Computed values

When the Sr 3d5/2 core level of Sr2Zn2Sb3 (C2/m) is calculated with hybrid DFT (HSE06), the binding energy relative to the valence band maximum is 132.67 eV.

We ran DFT (r2SCAN) on Cr₂RhIr (Cmmm) and found that its rigidity modulus is 116 GPa, its Young's modulus (Y) is 293 GPa, its Poisson coefficient is 0.26, its mass density is 12.2 g/cc, its incompressibility K is 207 GPa and its universal anisotropy is 0.99.

When PtInSi2 (P21/c) is calculated with DFT (r2SCAN), the average volume per atom is 18.8 Å³/atom.

When Sr₄Ca₃Pt₂ (C2/m) is calculated with DFT (r2SCAN), the incompressibility is 22 GPa.

When Cu2AlBS4 (I-4) is calculated with DFT (r2SCAN), the mean Cu on-site force constant is 71 N/m, the mean Al on-site force constant is 207 N/m, the mean B on-site force constant is 213 N/m and the mean S on-site force constant is 205 N/m.

When Sc6Ir5Zn (Immm) is calculated with DFT (r2SCAN), the incompressibility is 160 GPa.

When SmAu₂Si₂ (I4/mmm) is calculated with DFT (r2SCAN), the intrinsic resistivity at 300 K is 16.0 uOhm cm.

When La₂EuGe₂S₈ (Cc) is calculated with r²SCAN+rVV10, the La 5d PDOS per atom integrated over occupied states is 1.6, the La 4f PDOS per atom integrated over occupied states is 0.2, the occupied La 4f band centre relative to the VBM is -3.55 eV, the Eu 5d PDOS per atom integrated over occupied states is 1.2, the Eu 4f PDOS per atom integrated over occupied states is 6.9 and the occupied Eu 4f band centre relative to the VBM is -0.07 eV.

When Ag₂AuIn (F-43m) is calculated with DFT (r2SCAN), the 450 nm reflectance is 58 %, the 550 nm reflectance is 54 %, the 633 nm reflectance is 68 % and the 650 nm reflectance is 79 %.

When amorphous Al45Y30Si25 oxide is calculated with DFT (r2SCAN) (remark: a learned potential made the glass), the ε_s is 9.48.

When MgZnSe2 (I-42d) is calculated with DFT (r2SCAN), the conduction-band effective mass is 0.18 mₑ.

When NiSiO₃ (R-3) (uniaxial strain ε = -1.5% along [0001]) is calculated with MACE-MPA-0 (machine-learned potential) (remark: without LO-TO splitting), the highest phonon wavenumber at q = 0 (without LO–TO splitting) is 775 cm^-1.

We ran r²SCAN shifted to the HSE06 gap on SnP₂O₇ (P-1) and found that its energy at which direct absorption first reaches 1 per micrometre is 6.97 eV, its calculated onset–gap separation (E_onset − E_gap) is 0.70 eV, its energy at which direct absorption first reaches 10 per micrometre is 7.32 eV, its coefficient of direct absorption for 589 nm light is 0.00 per μm and its ideal solar cell efficiency η (thickness L = 0.5 μm, direct absorption) is 0.0 %.

When the Ti_La defect in glassy O-La (40 at.% La, balance O) (averaged over sites) is calculated with hybrid DFT (HSE06) (remark: this method failed its lab check; a learned potential made the glass), the effective electron–electron correlation energy U (charge state 0) is 0.64 eV.

We ran DFT (r2SCAN) on Ca₂(O₂)F₅ (Cmmm) and found that its magnetization M is 0.11 Bohr magnetons per atom.

When ordered Sc₀.₅In₀.₂₅Al₀.₂₅N (C2/m) (-2.4% [100] uniaxial strain, lateral dimensions fixed) is calculated with DFT (PBEsol), the lowest q = 0 optical phonon frequency ν_opt (minus sign if imaginary) is 162.5 cm^-1.

We ran r²SCAN+rVV10 on Fm-3m LiBr(100) on I-42m Cu2HgGeS4(001) and found that its interfacial work of separation is 0.420 J/m2, its shortest nearest-neighbor distance across the interface is 2.71 Å and its interfacial dipole is -0.339 eV.

When Pnma SrZrO3(010) on P-6m2 WN(10-10) is calculated with r²SCAN+rVV10 (remark: this method missed its lab check), the film-normal component of the film material's bulk static dielectric tensor is 36.0 and the bulk high-frequency dielectric constant of the film material along the film normal is 4.25.

We ran DFT (r2SCAN) on Rb₂LiAgF₆ (Fm-3m) and found that its quadrupole asymmetry parameter for silver is 0.00, its V_zz at the F nucleus is 14.6 ×10²¹ V/m² and its quadrupole asymmetry parameter for fluorine is 0.00.

We ran DFT (r2SCAN) on Ag₂MgPdF₆ (C2/m) (remark: has imaginary modes; without LO-TO splitting) and found that its highest phonon wavenumber at q = 0 (without LO–TO splitting) is 549 cm^-1.

When a neutral Au vacancy in Co2AuSe4 (I41/amd) (28-atom cell, from the pure elements) is calculated with DFT (r2SCAN), the defect formation enthalpy ΔH_f is 0.44 eV.

When Ca2Pt4Ge3Si (P-4m2) is calculated with DFT (r2SCAN), the DOS(E_F) is 0.41 per eV per atom.

We ran DFT (r2SCAN) on Al4C2SeS (I-4) and found that its constant-volume specific heat capacity at 298 K is 0.611 J/(g K).

When Ca₃ZnSi₂ (Pnma) is calculated with Meep, on r²SCAN, the WGP extinction ratio at 248 nm is 21.9 dB and the wire-grid transmission for the passed polarisation at 248 nm is 44 %.